Calculated properties

With r2SCAN, we obtain for Zr3O3N2 (Cm) an electron density-of-states effective mass of 2.2 m_e, a NC (300 K) of 8.4e+19 cm^-3, a ΔE to next CB of 0.06 eV, an effective mass of holes of 1.5 m_e, a m*_DOS,h of 5.1 m_e and a 300 K effective density of valence-band states NV of 2.9e+20 cm^-3.
Calculations on rhombohedral Ti2NiMgO6 (R3) with r2SCAN+U yield an electron density-of-states effective mass of 14 m_e, a NC (300 K) of 1.3e+21 cm^-3, a ΔE to next CB (same spin) of 0.03 eV, an effective mass of holes of 8.8 m_e, a m*_DOS,h of 18 m_e and a 300 K effective density of valence-band states NV of 1.8e+21 cm^-3.
Calculations on monoclinic HgPbK2I4 (C2/m) with r2SCAN+rVV10 yield an electron density-of-states effective mass of 1.8 m_e, a NC (300 K) of 5.9e+19 cm^-3, a ΔE to next CB of 0.60 eV, an effective mass of holes of 2.6 m_e, a m*_DOS,h of 5.4 m_e and a 300 K effective density of valence-band states NV of 3.1e+20 cm^-3.
With r2SCAN, we obtain for RbBaPuO4 (I4mm) an electron density-of-states effective mass of 13 m_e, a NC (300 K) of 1.2e+21 cm^-3, a ΔE to next CB (same spin) of 0.17 eV, an effective mass of holes of 4.4 m_e, a m*_DOS,h of 5.5 m_e and a 300 K effective density of valence-band states NV of 3.2e+20 cm^-3.
Calculations on monoclinic UPdBa2S6 (C2/m) with r2SCAN+rVV10 yield an electron density-of-states effective mass of 10 m_e, a NC (300 K) of 7.9e+20 cm^-3, a ΔE to next CB of 0.08 eV, an effective mass of holes of 1.9 m_e, a m*_DOS,h of 4.2 m_e and a 300 K effective density of valence-band states NV of 2.2e+20 cm^-3.
With r2SCAN+U, we obtain for triclinic PuCoAc2O8 (P-1) an electron density-of-states effective mass of 1.4 m_e, a NC (300 K) of 4.4e+19 cm^-3, a ΔE to next CB (same spin) of 0.34 eV, a separation between the spin-up and spin-down conduction band minima of 0.29 eV, an effective mass of holes of 5.1 m_e and a m*_DOS,h of 4.1 m_e.
Calculations on tetragonal RbCs3F4 (I4/mmm) with r2SCAN yield an electron density-of-states effective mass of 0.44 m_e, a NC (300 K) of 7.2e+18 cm^-3, a ΔE to next CB of 0.35 eV, an effective mass of holes of 2.2 m_e, a m*_DOS,h of 7.6 m_e and a 300 K effective density of valence-band states NV of 5.2e+20 cm^-3.
With r2SCAN+U, we obtain for NaSnMoF6 (P-31c) an electron density-of-states effective mass of 1.2 m_e, a NC (300 K) of 3.5e+19 cm^-3, a ΔE to next CB (same spin) of 0.44 eV, a separation between the spin-up and spin-down conduction band minima of 0.09 eV, an effective mass of holes of 1.8 m_e and a m*_DOS,h of 1.7 m_e.
With r2SCAN, we obtain for orthorhombic silicon disulfide (SiS2) (Pna21) an electron density-of-states effective mass of 4.8 m_e, a NC (300 K) of 2.7e+20 cm^-3, a ΔE to next CB of 0.00 eV, an effective mass of holes of 1.8 m_e, a m*_DOS,h of 3.8 m_e and a 300 K effective density of valence-band states NV of 1.8e+20 cm^-3.
Calculations on triclinic C12H10CuN12 (P-1) with r2SCAN+rVV10 yield an electron density-of-states effective mass of 11 m_e, a NC (300 K) of 9.3e+20 cm^-3, a ΔE to next CB (same spin) of 1.64 eV, a separation between the spin-up and spin-down conduction band minima of 1.67 eV, an effective mass of holes of 5.8 m_e and a m*_DOS,h of 4.8 m_e.
With r2SCAN+rVV10, we obtain for triclinic C12H12N2O16Yb2 (P-1) an electron density-of-states effective mass of 25 m_e, a NC (300 K) of 3.2e+21 cm^-3, a ΔE to next CB (same spin) of 2.75 eV, an effective mass of holes of 9.5 m_e, a m*_DOS,h of 9.1 m_e and a 300 K effective density of valence-band states NV of 6.9e+20 cm^-3.
With r2SCAN+rVV10, we obtain for triclinic C12H16N6O20Zn (P-1) an electron density-of-states effective mass of 6.4 m_e, a NC (300 K) of 4.1e+20 cm^-3, a ΔE to next CB of 0.18 eV, an effective mass of holes of 4.7 m_e, a m*_DOS,h of 9.1 m_e and a 300 K effective density of valence-band states NV of 6.9e+20 cm^-3.
Calculations on trigonal Mn2PbK3F9 (P-3m1) with r2SCAN+U yield an electron density-of-states effective mass of 4.1 m_e, a NC (300 K) of 2.1e+20 cm^-3, a ΔE to next CB (same spin) of 0.58 eV, an effective mass of holes of 6.8 m_e, a m*_DOS,h of 8.6 m_e and a 300 K effective density of valence-band states NV of 6.3e+20 cm^-3.
Calculations on rhombohedral Np3ZnNa4N8 (R-3m) with r2SCAN yield an electron density-of-states effective mass of 3.9 m_e, a NC (300 K) of 1.9e+20 cm^-3, a ΔE to next CB (same spin) of 0.04 eV, a separation between the spin-up and spin-down conduction band minima of 0.16 eV, an effective mass of holes of 7.0 m_e and a m*_DOS,h of 4.1 m_e.
Calculations on rhombohedral PuLa3K4O8 (R-3m) with r2SCAN yield an electron density-of-states effective mass of 6.9 m_e, a NC (300 K) of 4.6e+20 cm^-3, a ΔE to next CB (same spin) of 0.16 eV, a separation between the spin-up and spin-down conduction band minima of 0.29 eV, a m*_DOS,h of 9.6 m_e and a 300 K effective density of valence-band states NV of 7.5e+20 cm^-3.
With r2SCAN, we obtain for orthorhombic AlBaSi4O3N5 (Cmc21) an electron density-of-states effective mass of 0.63 m_e, a NC (300 K) of 1.3e+19 cm^-3, a ΔE to next CB of 0.94 eV, an effective mass of holes of 7.9 m_e, a m*_DOS,h of 11 m_e and a 300 K effective density of valence-band states NV of 8.6e+20 cm^-3.